First-principles data

Crystal	Symmetry	Theory	Result
C6H6AgLiN4	#14	HSE06	calculated minimum direct energy gap 4.56 eV; calculated energy gap including spin-orbit interaction 4.52 eV
ordered Rb0.5Li1.5S	#12	r2SCAN	hole eff. mass (7° from c) 0.89 m_e; hole effective mass along the b axis 3.2 m_e; valence-band hole effective mass at an angle of 7° to the reciprocal axis a* 9.8 m_e
YICl2	#12	r2SCAN+rVV10	chlorine electric field gradient (Vzz) -3.93 ×10²¹ V/m²; EFG asymmetry (Cl) 0.56; magnitude of e²qQ/h at the Cl site 7.77 MHz; max. NQR freq. (Cl) 4.09 MHz
FeCo3Ir	#12	r2SCAN	Fe 3d PDOS at EF (states/eV/Fe atom) 0.54; Co 3d PDOS at EF (states/eV/Co atom) 0.67; Ir 5d PDOS at EF (states/eV/Ir atom) 0.49
SrPtGaAl2	I4mm	r2SCAN	formation energy -0.8 eV/atom
CdZn4Te4S	Imm2	r2SCAN with spin–orbit coupling	undoped Seebeck coefficient at 900 K in the density-of-states scattering model -769 uV/K
Ag2PbMgCl6	#146	r2SCAN+rVV10	energy above the convex hull 50 meV/atom; E_coh per atom 3.24 eV/atom; calculated density 4.48 g/cm³; formation energy with SOC -1.294 eV/atom
NaLi2P	#160	MACE-MPA-0 (machine-learned potential)	formation energy -0.5 eV/atom